DFT results

Cr2SnTeO8 (space group No. 65), T = 600 K
functional: r2SCAN+U
50% thermal conductivity accumulation frequency: 98 cm-1
90% thermal conductivity accumulation frequency: 258 cm-1

GaVO3 (space group No. 63), T = 600 K
functional: r2SCAN+U
50% thermal conductivity accumulation frequency: 111 cm-1
90% thermal conductivity accumulation frequency: 280 cm-1

Ba2Bi2O2Te3 (space group No. 12), T = 600 K
functional: r2SCAN+rVV10
50% thermal conductivity accumulation frequency: 35 cm-1
90% thermal conductivity accumulation frequency: 131 cm-1

VPt8 (space group I4/mmm), at 300 K
functional: DFT-r2SCAN
50% thermal conductivity accumulation frequency: 62 cm-1
90% thermal conductivity accumulation frequency: 133 cm-1

Ca2Pt3O8 (space group C2/m), at 300 K
functional: DFT-r2SCAN
50% thermal conductivity accumulation frequency: 60 cm-1
90% thermal conductivity accumulation frequency: 156 cm-1

NiCoFeO4 (space group No. 74), T = 600 K
functional: r2SCAN+U
50% thermal conductivity accumulation frequency: 87 cm-1
90% thermal conductivity accumulation frequency: 243 cm-1

Sr3Ta2O8 (space group No. 15), T = 300 K
functional: DFT-r2SCAN
50% thermal conductivity accumulation frequency: 42 cm-1
90% thermal conductivity accumulation frequency: 115 cm-1

pyrite FeS2 (space group No. 205), T = 300 K
functional: DFT-r2SCAN
50% thermal conductivity accumulation frequency: 174 cm-1
90% thermal conductivity accumulation frequency: 308 cm-1

CuGaF6 (space group No. 148), T = 300 K
functional: DFT-r2SCAN
50% thermal conductivity accumulation frequency: 80 cm-1
90% thermal conductivity accumulation frequency: 180 cm-1

β-SbO2 (space group No. 15), T = 300 K
functional: DFT-r2SCAN
50% thermal conductivity accumulation frequency: 57 cm-1
90% thermal conductivity accumulation frequency: 191 cm-1

CaCr2Se4 (space group P2/m), at 600 K
functional: DFT-r2SCAN
50% thermal conductivity accumulation frequency: 75 cm-1
90% thermal conductivity accumulation frequency: 159 cm-1

KTlHgSnTe4 (space group No. 23), T = 300 K
functional: r2SCAN+rVV10
50% thermal conductivity accumulation frequency: 20 cm-1
90% thermal conductivity accumulation frequency: 62 cm-1

wadeite-type Rb2TiSi3O9, T = 300 K
functional: DFT-r2SCAN
50% thermal conductivity accumulation frequency: 63 cm-1
90% thermal conductivity accumulation frequency: 373 cm-1

ZnSnAs2 (space group No. 115), T = 300 K
functional: r2SCAN+rVV10
50% thermal conductivity accumulation frequency: 43 cm-1
90% thermal conductivity accumulation frequency: 95 cm-1

tetragonal Ba2YCu3O6, T = 300 K
functional: DFT-r2SCAN
50% thermal conductivity accumulation frequency: 71 cm-1
90% thermal conductivity accumulation frequency: 267 cm-1

Ca3PbH2 (space group No. 63), T = 600 K
functional: DFT-r2SCAN
50% thermal conductivity accumulation frequency: 37 cm-1
90% thermal conductivity accumulation frequency: 207 cm-1